Calculated properties

With r2SCAN meta-GGA, we obtain for BiY5P4 [R-3m, no. 166] a permittivity at 633 nm (ε1) of 8.2 and a permittivity at 633 nm (ε2) of 9.7. With HSE06 + spin-orbit coupling, we obtain for hole-type charge carriers in rutile PtO2 [P42/mnm, no. 136] a highest power factor over relaxation time (300 K) of 5.3 ×10¹⁰ W/(m K² s), a highest power factor over relaxation time (600 K) of 25 ×10¹⁰ W/(m K² s) and a highest power factor over relaxation time (900 K) of 49 ×10¹⁰ W/(m K² s). Calculations on the (110) surface of ZnHfN2 [Pna21] with r2SCAN meta-GGA yield a surface energy of 1.68 J/m². Calculations on Ga3PdTa2 [P63/mmc, no. 194] with r2SCAN meta-GGA yield a calculated band gap with spin-orbit coupling of 0.00 eV. Calculations on ZrBa2Se4 [I4/mmm, no. 139] with r2SCAN+rVV10 yield a bulk modulus of 53 GPa. With r2SCAN meta-GGA, we obtain for SnZnSi2O6 [C2/c, no. 15] a distance to the next valence band of 0.47 eV. With r2SCAN meta-GGA, we obtain for HfTi4N4 [I4/m] a width of hyperbolic range of 0.00 eV and a mean interband ε2 from 800 to 2500 nm of 39. With r2SCAN+rVV10, we obtain for C14H10O5 [P-1] a mean electron effective mass of 4.20 electron masses. With r2SCAN + spin-orbit coupling, we obtain for electron transport in Ca4SrTe5 [I4/mmm, no. 139] a Seebeck coefficient at 300 K (doping 1e+18 per cm³) of -487 μV/K, a Seebeck coefficient at 300 K (doping 1e+19 per cm³) of -292 μV/K, a Seebeck coefficient at 300 K (doping 1e+20 per cm³) of -114 μV/K and a Seebeck coefficient at 300 K (doping 1e+21 per cm³) of -30 μV/K. Calculations on Zn2Pt [Pnma, no. 62] with r2SCAN meta-GGA yield a resistivity times mean free path along worst axis of 24.4 ×10⁻¹⁶ Ω m². With AM05, we obtain for YLa3O [Pm-3m, no. 221] (external pressure of 0.5 GPa) a lowest optical phonon at the zone centre (negative if imaginary) of 92.53 cm⁻¹. Calculations on C32H30Si2 [P-1, no. 2] with r2SCAN+rVV10 yield a calculated least direct gap of 0.65 eV. Calculations on Ga2Pt2MgSc [P-3m1, no. 164] with r2SCAN meta-GGA yield an elastic constant (C11) of 244 GPa, an elastic constant (C12) of 144 GPa, an elastic constant (C13) of 74.8 GPa, an elastic constant (C33) of 128 GPa, an elastic constant (C44) of 36.4 GPa and an elastic constant (C14) of 5.7 GPa. With r2SCAN+rVV10, we obtain for AlGePo [R-3m, no. 166] a field gradient Vzz (Al) of -3.09 ×10²¹ V/m², a field gradient's asymmetry (Al) of 0.00, a quadrupole coupling size (Al) of 10.9 MHz, a highest NQR line (Al) of 3.28 MHz, a field gradient Vzz (Ge) of -7.29 ×10²¹ V/m² and a field gradient's asymmetry (Ge) of 0.00. With r2SCAN meta-GGA, we obtain for AuSiAs [C2, no. 5] a gap slope with pressure of 25.3 meV/GPa, a calculated gap slope with log volume of -1.84 eV, a calculated least direct gap slope with log volume of 1.24 eV and a hydrostatic bulk modulus of 72.5 GPa. With r2SCAN+rVV10, we obtain for Bi2AuBa2 [C2/m, no. 12] (remark: metallic, and in good metals electrons carry most of the heat) a bulk over shear modulus of 1.82, a longitudinal sound speed of 2.74 km/s, a transverse sound speed of 1.54 km/s, a mean sound speed of 1.71 km/s, a Debye temperature of 155 K and a minimum lattice thermal conductivity of 0.30 W/(m K). With r2SCAN meta-GGA, we obtain for CuEuF6 [R-3, no. 148] a formation energy of -2.77 eV per atom. With r2SCAN meta-GGA, we obtain for PtCo7 [Fm-3m, no. 225] a density of 10.90 g/cm³, an energy above competing phases of 49 meV/atom, a cohesive energy of 4.85 eV/atom and a states at Fermi level of 0.81 per eV per atom. With r2SCAN meta-GGA, we obtain for TiTmO3Cl [C2/m, no. 12] an electron density of states mass of 7.9 m_e, an effective density of conduction states at 300 K of 5.6e+20 per cm³ and a distance to the next conduction band of 0.29 eV. Calculations on Sn2Al3RhSc3 [P-62m, no. 189] with GGA-PBEsol yield a density of states within about 0.2 eV of the Fermi level of 0.330 states/eV per atom, a shear modulus (Hill average) of 61.73 GPa, a Young's modulus (Hill average) of 152.2 GPa, an elastic constant C11 of 158.7 GPa, an elastic constant C12 of 54.52 GPa and an elastic constant C13 of 64.31 GPa. Calculations on GeSSe [Pmn21, no. 31] with r2SCAN+D3(BJ) yield a lowest optical phonon at the zone centre (negative if imaginary) of 25.45 cm⁻¹. Calculations on hole-type charge carriers in In2C3N6 [R-3c, no. 167] with HSE06 + spin-orbit coupling yield a Seebeck coefficient at 600 K (doping 1e+18 per cm³) of 778 μV/K, a Seebeck coefficient at 600 K (doping 1e+19 per cm³) of 580 μV/K, a Seebeck coefficient at 600 K (doping 1e+20 per cm³) of 381 μV/K and a Seebeck coefficient at 600 K (doping 1e+21 per cm³) of 184 μV/K. Calculations on FeMn3W2 [P63/mmc, no. 194] with r2SCAN meta-GGA yield a nearest neighbours (Mn–Mn) of 2.35 Å, a nearest neighbours (Mn–Fe) of 2.41 Å and a nearest neighbours (W–Mn) of 2.80 Å. Calculations on hcp Fe (ε_biax = +1.5% in the (11-20) plane, all other strains zero) with DFT-LDA yield a lowest optical phonon at the zone centre (negative if imaginary) of 241.9 cm⁻¹.